DFT results

1. BaSrO$_{2}$ (barium strontium oxide) [R$\bar{3}$m, No. 166], substitutional lithium impurity at the strontium site (Li$_\text{Sr}$), under the most favorable growth conditions for the defect: r2SCAN with HSE06 band edges formation energy at the VBM for charge state +1 1.39 eV, formation energy at the VBM for charge state 0 1.96 eV, formation energy at the VBM for charge state -1 2.77 eV
2. Y3Ga5O12 [Ia-3d], Sm on Y's site, in the growth that favours it most: r2SCAN with HSE06 band edges formation energy at the VBM for charge state 0 0.10 eV
3. LiVO$_{2}$(TeO$_{3}$) [P2$_{1}$2$_{1}$2$_{1}$, No. 19], substitutional magnesium impurity at the lithium site (Mg$_\text{Li}$), under the most favorable growth conditions for the defect: r2SCAN with HSE06 band edges formation energy at the VBM for charge state +1 -2.19 eV, formation energy at the VBM for charge state 0 0.57 eV
4. barium metatantalate [P$\bar{3}$1m, No. 162], tantalum self-interstitial (Ta$_\text{i}$), under the most favorable growth conditions for the defect: r2SCAN with HSE06 band edges formation energy at the VBM for charge state +5 -14.85 eV, formation energy at the VBM for charge state +4 -11.56 eV, formation energy at the VBM for charge state +3 -8.11 eV, formation energy at the VBM for charge state +2 -4.21 eV, formation energy at the VBM for charge state +1 0.09 eV, formation energy at the VBM for charge state 0 5.07 eV
5. CaMg(AsO4)F [C2/c], Ca vacancy, in the growth that favours it most: r2SCAN with HSE06 band edges formation energy at the VBM for charge state -1 5.30 eV, formation energy at the VBM for charge state -2 7.63 eV
6. Sr$_{6}$Y$_{2}$Ga$_{4}$O$_{15}$ (strontium yttrium gallium oxide) [C2, No. 5], substitutional magnesium impurity at the gallium site (Mg$_\text{Ga}$), growth environment most conducive to this defect, lattice site 4c (0.19, 0.07, 0.76): r2SCAN with HSE06 band edges formation energy at the VBM for charge state +1 1.03 eV, formation energy at the VBM for charge state 0 1.85 eV, formation energy at the VBM for charge state -1 2.90 eV
7. rhombohedral germanium telluride, substitutional yttrium impurity at the germanium site (Y$_\text{Ge}$), under the most favorable growth conditions for the defect: r2SCAN+rVV10 with HSE06 band edges (remark: further charges may be stable) formation energy at the VBM for charge state +1 0.70 eV, formation energy at the VBM for charge state 0 1.42 eV
8. zinc-blende InP [F-43m], P on In's site, in the growth that favours it most: r2SCAN+rVV10 with HSE06 band edges formation energy at the VBM for charge state +2 0.23 eV, formation energy at the VBM for charge state +1 1.01 eV, formation energy at the VBM for charge state 0 2.05 eV, formation energy at the VBM for charge state -1 3.79 eV, formation energy at the VBM for charge state -2 5.58 eV
9. CdAlSbTe [R3m, No. 160], substitutional indium impurity at the cadmium site (In$_\text{Cd}$), under the most favorable growth conditions for the defect: r2SCAN+rVV10 with HSE06 band edges (remark: further charges may be stable) formation energy at the VBM for charge state +1 -0.59 eV, formation energy at the VBM for charge state -1 2.43 eV
10. Cu$_{2}$HgGeSe$_{2}$S$_{2}$ [C2, No. 5], substitutional magnesium impurity at the copper site (Mg$_\text{Cu}$), under the most favorable growth conditions for the defect: r2SCAN with HSE06 band edges formation energy at the VBM for charge state +1 -0.04 eV, formation energy at the VBM for charge state 0 0.71 eV
11. zinc metaarsenite [P2$_{1}$/c, No. 14], oxygen vacancy (V$_\text{O}$), at (0.5, 0.24, 0.69), Wyckoff 4e, for the growth condition that minimizes the defect's E$_{f}$: r2SCAN+rVV10 with HSE06 band edges formation energy at the VBM for charge state +2 -1.87 eV, formation energy at the VBM for charge state +1 0.24 eV, formation energy at the VBM for charge state 0 1.99 eV, formation energy at the VBM for charge state -1 5.75 eV, formation energy at the VBM for charge state -2 9.20 eV
12. 1T-titanium disulfide, substitutional tantalum impurity at the titanium site (Ta$_\text{Ti}$), under the most favorable growth conditions for the defect: r2SCAN+rVV10 with HSE06 band edges formation energy at the VBM for charge state +1 -0.40 eV, formation energy at the VBM for charge state 0 0.22 eV